Computed values

Heusler HfPd2Sn (Fm-3m)
functional: PBEsol+D3(BJ)-ATM
lowest optical phonon at the zone centre (negative if imaginary): 99.78 cm⁻¹

Ba₂Cl₂MgSe₂ (I4/mmm), at the lattice parameters of Ba₂MgS₂Cl₂
functional: BLYP
lowest optical phonon at the zone centre (negative if imaginary): -74.63 cm⁻¹
mean electronic relative permittivity: 4.215
long-wavelength refractive index (mean over directions): 2.053
birefringence (extraordinary less ordinary index): -0.111

BiICl4 (C2/c)
functional: r²SCAN+rVV10
hole density of states mass: 2.7 m_e
effective density of valence states at 300 K: 1.1e+20 per cm³
distance to the next valence band: 0.15 eV

Li2PdH3 (Immm)
functional: PBEsol with the coupling to phonons
Sommerfeld coefficient γ: 3.00 mJ/(mol K²)